HSE06 hybrid DFT predicts that Tl2UZr2Se6 (C2/m) has a calculated band gap of 0.0 eV.
r²SCAN with HSE06 band edges predicts that O vacancy in rhombohedral Ca3SiO5 (R3m) (site 3a at 0 0 0.94, in the growth that favours it most) (remark: further charges may be stable; The perfect crystal gains by a distortion that a defect or a carrier set off in another calculation, so it is probably unstable at 0 K, and these numbers are for the undistorted form) has an energy of formation for net charge +2 with the electron chemical potential at the VBM of -6.39 eV, an energy of formation for net charge +1 with the electron chemical potential at the VBM of -2.84 eV and an energy of formation for net charge 0 with the electron chemical potential at the VBM of 1.51 eV.